{"compound": "molybdenum (Mo)", "method": "AM05", "unit cell volume [Å³]": 30.64, "number of atoms in the cell": 2, "volume per atom [Å³]": 15.32}